formula, symmetry, functional, center of gravity of the occupied Ta d-projected DOS [eV]
NbTaC2, I41/amd, r2SCAN meta-GGA, -5.10